compound  space group  theory  remark  result
NpPd2Si2  I4/mmm, #139  PET-OMat-S (machine-learned potential)  not the ground state  unit cell volume 171.4 Å³; number of atoms in the cell 10
CaSnS2  I4_1/amd, #141  vdW-DF-cx  -  unit cell volume 375.0 Å³; number of atoms in the cell 16; volume per atom 23.44 Å³